Co2Ge (Pnma), dilute As solute / DFT (r2SCAN) (remark: it replaces Ge) / E$_{sol}$ at the solubility limit: 0.28 eV / volume change: 0.2 Å³ per solute atom
Co (Pm$\bar{3}$n) / DFT (r2SCAN) / D$_{calc}$: 8.956 g cm⁻³ / mean distance to the closest neighbouring atom: 2.284 Å / a-axis lattice constant: 4.438 Å / first-shell ⟨d⟩ at the Co site: 2.557 Å; vs lab value: Co (ε, hexagonal, P63/mmc): density = 8800 kg/m³
Ti4AuInN2 (P-6m2) / DFT (r2SCAN) / Bader partial charge averaged over Ti sites: 1.49 e / Bader partial charge averaged over Au sites: -1.22 e / Bader partial charge averaged over In sites: -0.86 e / Bader partial charge averaged over N sites: -1.94 e
LaPdPtIn$_{2}$ (P4/nmm) / DFT (r2SCAN) / real part of the dielectric constant at a wavelength of 633 nm: -5.2 / imaginary part of the dielectric constant at a wavelength of 633 nm: 13
zeolite SSZ-24 (SiO$_{2}$) (P6/mcc) / DFT (r2SCAN) / formation enthalpy: -3.00 eV atom⁻¹; vs lab value: SiO2 (alpha, P3121): formation enthalpy = -910.94 kJ/mol (298 K)
Mn4PaSnS8 (R3m) / DFT (r2SCAN) / volume: 22.0 Å³/atom
Sr$_{2}$IrO$_{5}$ (Pnma) / DFT (r2SCAN) / highest spin moment in any atom-centred sphere: 1.03 μB / energy of the lowest competing magnetic order relative to the lowest altermagnetic order: -48 meV per magnetic atom
BaSiF$_{6}$ (F$\bar{4}$3m) / DFT (r2SCAN) / magnetic moment per atom: 0.00 μ_B/atom